Simulation summary

r²SCAN+rVV10 run on C14H9Cu2N5S2 (P2_1, no. 4) finished: single-crystal elastic constant C44 = 4.9 GPa, single-crystal elastic constant C55 = 5.3 GPa, single-crystal elastic constant C66 = 22.1 GPa, single-crystal elastic constant C15 = 3.8 GPa, single-crystal elastic constant C25 = 2.3 GPa, single-crystal elastic constant C35 = 5.7 GPa
HSE06+SOC run on hexagonal La(OH)3 (P63/m), electrons finished: maximum power factor per unit relaxation time (PF/τ) at 300 K = 3.2 ×10¹⁰ W/(m K² s), maximum power factor per unit relaxation time (PF/τ) at 600 K = 8.4 ×10¹⁰ W/(m K² s), maximum power factor per unit relaxation time (PF/τ) at 900 K = 14 ×10¹⁰ W/(m K² s)